Calculations on Co₂Ni₂In₂BiSb (Pm, #6) (periodic 2/2 multilayer) with r2SCAN meta-GGA yield a mean distance from Bi to its 6 nearest neighbours of 2.652 Å and a mean distance from Sb to its 6 nearest neighbours of 2.572 Å.